Computed values

formula & space group & method & remark & magnetic moment per formula unit [μB] \\
\hline
cubic ZnMn & Pm3̄m & DFT (PBE) & other calculations of this phase find no net moment & 3.36 \\
CaMnC & P42/mmc & DFT (PBE) & - & 0.00 \\
tetragonal PtCr₃N & P4̄m2 & r²SCAN+rVV10 & the magnetic order is undecided & 0.00 \\
trigonal V₂NaF₆ & P312 & r²SCAN+U & - & 5.00 \\